Calculated properties

* LiLa2VO6 (space group P-1, no. 2): r2SCAN meta-GGA heat capacity C_v at 50 K 32 J/(mol K), heat capacity C_v at 100 K 85 J/(mol K), heat capacity C_v at 200 K 156 J/(mol K), heat capacity C_v at 298 K 192 J/(mol K), heat capacity C_v at 600 K 231 J/(mol K), heat capacity C_v at 1000 K 242 J/(mol K)
* MgAs2Se4 (space group R-3m, no. 166): r2SCAN+rVV10 heat capacity C_v at 50 K 67.2 J/(mol K), heat capacity C_v at 100 K 126.0 J/(mol K), heat capacity C_v at 200 K 158.9 J/(mol K), heat capacity C_v at 298 K 167.3 J/(mol K), heat capacity C_v at 600 K 172.9 J/(mol K), heat capacity C_v at 1000 K 173.6 J/(mol K)
* β-iron tetraphosphide (FeP4): r2SCAN meta-GGA heat capacity C_v at 50 K 5.0 J/(mol K), heat capacity C_v at 100 K 30.0 J/(mol K), heat capacity C_v at 200 K 77.5 J/(mol K), heat capacity C_v at 298 K 99.0 J/(mol K), heat capacity C_v at 600 K 117.5 J/(mol K), heat capacity C_v at 1000 K 122.0 J/(mol K)
* ordered Ba0.8Sr0.2O (space group I4/m, no. 87): r2SCAN meta-GGA heat capacity C_v at 50 K 16.0 J/(mol K), heat capacity C_v at 100 K 31.6 J/(mol K), heat capacity C_v at 200 K 43.2 J/(mol K), heat capacity C_v at 298 K 46.6 J/(mol K), heat capacity C_v at 600 K 49.0 J/(mol K), heat capacity C_v at 1000 K 49.6 J/(mol K)
* La5B4N9 (space group Pbcm, no. 57): r2SCAN meta-GGA heat capacity C_v at 50 K 61 J/(mol K), heat capacity C_v at 100 K 146 J/(mol K), heat capacity C_v at 200 K 239 J/(mol K), heat capacity C_v at 298 K 299 J/(mol K), heat capacity C_v at 600 K 387 J/(mol K), heat capacity C_v at 1000 K 423 J/(mol K)
* johachidolite CaAlB3O7: r2SCAN meta-GGA heat capacity C_v at 50 K 10 J/(mol K), heat capacity C_v at 100 K 41 J/(mol K), heat capacity C_v at 200 K 109 J/(mol K), heat capacity C_v at 298 K 163 J/(mol K), heat capacity C_v at 600 K 246 J/(mol K), heat capacity C_v at 1000 K 277 J/(mol K)
* Sc6MoO12 (space group R-3, no. 148): r2SCAN meta-GGA heat capacity C_v at 50 K 34 J/(mol K), heat capacity C_v at 100 K 124 J/(mol K), heat capacity C_v at 200 K 276 J/(mol K), heat capacity C_v at 298 K 357 J/(mol K), heat capacity C_v at 600 K 439 J/(mol K), heat capacity C_v at 1000 K 460 J/(mol K)
* Li2PtH6 (space group Fm-3m): r2SCAN meta-GGA heat capacity C_v at 50 K 26.1 J/(mol K), heat capacity C_v at 100 K 60.3 J/(mol K), heat capacity C_v at 200 K 91.8 J/(mol K), heat capacity C_v at 298 K 114.3 J/(mol K), heat capacity C_v at 600 K 160.2 J/(mol K), heat capacity C_v at 1000 K 190.8 J/(mol K)
* Ba2ZnGe2O7 (space group P-421m): r2SCAN meta-GGA heat capacity C_v at 50 K 58 J/(mol K), heat capacity C_v at 100 K 122 J/(mol K), heat capacity C_v at 200 K 196 J/(mol K), heat capacity C_v at 298 K 234 J/(mol K), heat capacity C_v at 600 K 278 J/(mol K), heat capacity C_v at 1000 K 292 J/(mol K)
* Co3(C2O4)(SeO3)2 (space group C2/m, no. 12): r2SCAN+U heat capacity C_v at 50 K 53 J/(mol K), heat capacity C_v at 100 K 136 J/(mol K), heat capacity C_v at 200 K 238 J/(mol K), heat capacity C_v at 298 K 296 J/(mol K), heat capacity C_v at 600 K 371 J/(mol K), heat capacity C_v at 1000 K 401 J/(mol K)
* Ba2MnSi2O7 (space group P-421m): r2SCAN+U heat capacity C_v at 50 K 49 J/(mol K), heat capacity C_v at 100 K 108 J/(mol K), heat capacity C_v at 200 K 176 J/(mol K), heat capacity C_v at 298 K 217 J/(mol K), heat capacity C_v at 600 K 269 J/(mol K), heat capacity C_v at 1000 K 287 J/(mol K)
* BaY2MnS5 (space group I4/mcm): r2SCAN meta-GGA heat capacity C_v at 50 K 69.3 J/(mol K), heat capacity C_v at 100 K 140.4 J/(mol K), heat capacity C_v at 200 K 192.6 J/(mol K), heat capacity C_v at 298 K 208.8 J/(mol K), heat capacity C_v at 600 K 220.5 J/(mol K), heat capacity C_v at 1000 K 223.2 J/(mol K)